First-principles data

orthorhombic KCdF₃(100) surface, 2 F termination above K
functional: r2SCAN
surface energy: 0.53 J/m2

orthorhombic BiTaO₄(101) surface in Pnna, No. 52
functional: r2SCAN
surface energy: 0.84 J/m2

tetragonal CoAl₃(100) surface in P4₂/mnm, No. 136, film thickness 15.5 Å
functional: r2SCAN
surface energy: 2.06 J/m2

rhombohedral La₂Ir₅Ga₂(101̄7) surface in R3̄m, No. 166
functional: r2SCAN
surface energy: 1.64 J/m2

rhombohedral BaCdInBi₂(101̄7) surface in R3̄m, No. 166
functional: r2SCAN
surface energy: 0.29 J/m2

orthorhombic HfTi₂Cr₃Ge₃(102) surface in Amm2, No. 38
functional: r2SCAN
surface energy: 1.81 J/m2

cubic TaCu₃Po₄(100) surface in P4̄3m, No. 215
functional: r2SCAN
surface energy: 0.36 J/m2

TaAs in I41md, (001) surface
functional: r2SCAN
surface energy: 2.32 J/m2

SrZnSe2 in Pmn21, (010) surface
functional: r²SCAN+rVV10
surface energy: 0.47 J/m2

chalcopyrite AgAlTe₂(101) surface
functional: r²SCAN+rVV10
surface energy: 0.45 J/m2

hexagonal IrAl₃(112̄0) surface in P6₃/mmc, No. 194
functional: r2SCAN
surface energy: 1.37 J/m2

MoRu2 in P63/mmc, (0001) surface, 6.5 Å film
functional: r2SCAN
surface energy: 2.32 J/m2

orthorhombic ordered Mg₀.₅Cd₀.₅O(010) surface in Pmmn, No. 59, film thickness 9.0 Å
functional: r²SCAN+D3(BJ)
surface energy: 1.04 J/m2

monoclinic Y₅Au₂(301̄) surface in C2/c, No. 15
functional: r2SCAN
surface energy: 1.16 J/m2

tetragonal YMnSiN(100) surface in P4/nmm, No. 129, film thickness 5.4 Å
functional: HSE06
remark: doubtful: it includes the strain energy of another functional's geometry
surface energy: 1.52 J/m2

monoclinic MgLa₂Y(100) surface in C2/m, No. 12, film thickness 13.1 Å
functional: r²SCAN+SOC
remark: doubtful: it includes the strain energy of another functional's geometry
surface energy: 0.82 J/m2

monoclinic Ti₃CuAl₂(001) surface in P2/m, No. 10, film thickness 20.5 Å
functional: HSE06
remark: doubtful: it includes the strain energy of another functional's geometry
surface energy: 1.95 J/m2

rhombohedral K₄HgP₂(112̄0) surface in R3̄m, No. 166, film thickness 5.6 Å
functional: r2SCAN
surface energy: 0.27 J/m2

CaCu5-type YCo₅(213̄0) surface
functional: r2SCAN
surface energy: 1.98 J/m2

ScZr2N3 in P63mc, (20-21) surface
functional: r2SCAN
surface energy: 2.11 J/m2

rhombohedral NaLu₆Pt₇(112̄0) surface in R3̄, No. 148
functional: r2SCAN
surface energy: 1.17 J/m2

rhombohedral YZrN₂(101̄0) surface in R3̄m, No. 166, film thickness 9.5 Å
functional: r2SCAN
surface energy: 2.63 J/m2

cubic Ca₈PN₄(001) surface in F4̄3m, No. 216, film thickness 15.7 Å
functional: optPBE-vdW
remark: doubtful: it includes the strain energy of another functional's geometry
surface energy: 0.52 J/m2

monoclinic Cu₂Mg₂Hg₃CdGa₂Te₁₀(101̄) surface in C2, No. 5
functional: r²SCAN+rVV10
surface energy: 0.39 J/m2

tetragonal ZrAg₅(110) surface in P4/mmm, No. 123, film thickness 6.2 Å
functional: HSE06
remark: doubtful: it includes the strain energy of another functional's geometry
surface energy: 1.04 J/m2

tetragonal Nb₄N₅(100) surface in I4/m, No. 87
functional: r2SCAN
surface energy: 1.73 J/m2

monoclinic Ra₃Ga₃N₅(101) surface in C2/c, No. 15
functional: r2SCAN
surface energy: 0.67 J/m2

trigonal YAlSi₂(101̄1) surface in P3̄m1, No. 164, Si termination above Al
functional: r2SCAN
surface energy: 0.86 J/m2

o-P₂O₅(010) surface, another termination
functional: r²SCAN+rVV10
surface energy: 1.17 J/m2

monoclinic Fe₈Co₂Ga(201̄) surface in C2/m, No. 12
functional: r2SCAN
surface energy: 2.34 J/m2

monoclinic Zr₈N₅(310) surface in C2/m, No. 12
functional: r2SCAN
surface energy: 2.31 J/m2

triclinic Na₂Mo₃Se₄(010) surface in P1̄, No. 2
functional: r2SCAN
surface energy: 0.36 J/m2